Simulation summary

r2SCAN predicts that cubic Laves phase Co2Zr (remark: without LO-TO splitting) has a highest zone-center phonon frequency of 322 cm-1.
PBEsol predicts that CoPd2Si4Ti2 in P-3m1 (constrained to the Ti2CoNi2Si4 lattice) has a density of states within about 0.2 eV of the Fermi level of 0.535 states/eV per atom, a shear modulus (Hill average) of 31.34 GPa, a Young's modulus (Hill average) of 90.26 GPa, an elastic constant C11 of 344.2 GPa, an elastic constant C12 of 221.8 GPa and an elastic constant C13 of 201.8 GPa.